We ran r2SCAN+rVV10 on C6H20N4Si (P-1) and found that its conduction-band effective mass is 0.80 m₀.
We ran DFT-HSE06 on AcGaTiO5 (actinium gallium titanium oxide) (C2/c) and found that its theoretical energy band gap is 4.48 eV.
We ran DFT-PBEsol on Rb2PdH6 (Fm-3m) (-1.6% uniaxial strain along [110]) and found that its lowest zone-centre optic mode frequency (negative when imaginary) is 74.77 cm^-1, its average high-frequency dielectric constant is 2.860 and its n_avg (long-wavelength limit, mean over directions) is 1.691.
When NbFeRuAl intermetallic (F-43m) is calculated with DFT-r2SCAN, the 3p orbital population per Al atom (occupied states) is 2.3 and the centroid of the occupied Al 3p PDOS (E_VBM = 0) is -3.46 eV.
We ran HSE06+SOC on ordered ZnSnSb1.5P0.5 (C2) and found that its intrinsic thermopower along the third most conductive direction at 300 K is -708 μV K⁻¹, its intrinsic thermopower along the third most conductive direction at 600 K is -351 μV K⁻¹ and its intrinsic thermopower along the third most conductive direction at 900 K is -230 μV K⁻¹.
We ran r2SCAN+rVV10 on amorphous InGeSe (atomic ratio In:Ge:Se = 12:23:65) (remark: a learned potential made the glass) and found that its Born effective charge averaged over Ge atoms is 2.44 e, its Born effective charge averaged over In atoms is 2.78 e and its Born effective charge averaged over Se atoms is -1.38 e.
When Hf2VAuN (hafnium vanadium gold nitride) (P4/mmm) is calculated with DFT-r2SCAN, the volume-normalized absorption cross section of a small nanosphere in water (400–700 nm) is 13 μm²/μm³ and the volume-normalized absorption cross section of a small nanosphere in water (700–1350 nm) is 4.9 μm²/μm³.
When LaBiSnS5 (lanthanum bismuth tin sulfide) (Pnnm) is calculated with r2SCAN+rVV10, the density is 5.78 g/cm³, the signed distance to the hull of all other phases (positive above) is 38 meV per atom and the E_coh per atom is 4.32 eV/atom.
When AuSnSe2 (gold tin selenide) (R-3m) is calculated with DFT-r2SCAN, the product of resistivity and electron mean free path along the least favourable axis is 20.4 ×10⁻¹⁶ Ω m².
When TlAcUO6 (thallium actinium uranium oxide) (P-31c) is calculated with DFT-r2SCAN, the avg. Bader vol. (Tl) is 16.0 Å³, the avg. Bader vol. (Ac) is 23.3 Å³, the avg. Bader vol. (U) is 14.2 Å³ and the avg. Bader vol. (O) is 16.3 Å³.
We ran r2SCAN+rVV10 on BaAu2 intermetallic (P6/mmm) and found that its density is 10.65 g/cm³, its signed distance to the hull of all other phases (positive above) is -62 meV per atom, its E_coh per atom is 4.06 eV/atom and its Fermi-level density of states is 0.29 per eV per atom.
When AlRh2Si (P4/mmm) is calculated with PBEsol+DMFT, the largest screened d-shell local moment in the paramagnetic phase is 0.035 μB, the maximum short-time (τ = 0) d-shell moment is 1.145 μB and the quasiparticle mass enhancement 1/Z is 1.056.
When BiAl2S4 (bismuth aluminum sulfide) (P4/nnc) is calculated with HSE06+D3, the magnetic moment is 0.00 μB/atom.
When Na2NpI6 (R-3) is calculated with r2SCAN+rVV10, the distance to the convex hull is 0.0 meV per atom, the E_coh per atom is 3.06 eV/atom, the density is 4.90 g/cm³ and the formation energy per atom including spin-orbit coupling is -1.279 eV/atom.
We ran DFT-r2SCAN on ThPt2Ge2 (P4/nmm) and found that its elastic shear modulus is 46 GPa.
When Cs2NaFeH6 (cesium sodium iron hydride) (P-3m1) is calculated with DFT-r2SCAN, the ab-plane hole mass is 48 m₀.
When Nd6N3S4Cl (Pnma) is calculated with r2SCAN shifted to the HSE06 gap, the refractive index n along [100] at λ = 589 nm is 2.70, the n (E ∥ b, λ = 589 nm) is 2.78 and the index of refraction for c-polarized light (589 nm) is 2.74.
When an ErSi contact to InAlAs2 (110) is calculated with r2SCAN with HSE06 band edges (remark: this method failed a lab check: a barrier's change between two contacts on one III–V crystal; this method failed a lab check: a barrier's change between two nitrides or other such compounds on Si or Ge; 4f levels left out), the Schottky barrier Φn is 0.34 eV and the Schottky barrier Φp is 1.02 eV.
We ran DFT-r2SCAN on NbMn4P2 (niobium manganese phosphide) (P42/mnm) and found that its Drude plasma energy ħΩ_p is 2.31 eV, its vF,rms is 2.15 ×10⁵ m/s, its λ × ρ0 is 21.7 ×10⁻¹⁶ Ω m², its minimum unscreened plasma frequency is 1.97 eV, its ωp,max is 2.46 eV and its resistivity–mean free path product along the best axis is 19.6 ×10⁻¹⁶ Ω m².
We ran r2SCAN+rVV10 on CsEr2Ag3Te5 (cesium erbium silver telluride) (Cmcm) (calculated at 300 K) and found that its phonon frequency at which cumulative κ_lat reaches 50% of the total is 21 cm^-1 and its phonon frequency at which cumulative κ_lat reaches 90% of the total is 57 cm^-1.
We ran DFT-r2SCAN on LaZn2 (P6/mmm) and found that its unscreened intraband plasma energy is 4.32 eV, its smallest eigenvalue of the unscreened plasma frequency tensor is 4.12 eV, its ħω of the lowest plasmon is 12.25 eV, its plasmonic figure of merit −ε′/ε″ at 633 nm is 0.43, its solar energy absorption of an opaque layer is 37 % and its T_lum (film thickness 10 nm) is 27 %.
When AuP3O8 (C2/m) is calculated with DFT-r2SCAN (remark: doubtful: two programs disagree under PBEsol), the 193 nm extinction coefficient is 0.196.
We ran DFT-r2SCAN on LaIr2Si (lanthanum iridium silicide) (I41/amd) and found that its volume-normalized absorption cross section of a small nanosphere in water (400–700 nm) is 13 μm²/μm³ and its volume-normalized absorption cross section of a small nanosphere in water (700–1350 nm) is 3.9 μm²/μm³.
We ran r2SCAN+rVV10 on CoAs (I4/mmm) and found that its density is 6.37 g/cm³, its E_coh per atom is 4.04 eV/atom and its Fermi-level density of states is 0.431 per eV per atom. In the lab, CoAs (modderite, Pnma) shows a density of 8.28 g/cm³ (calculated from X-ray cell).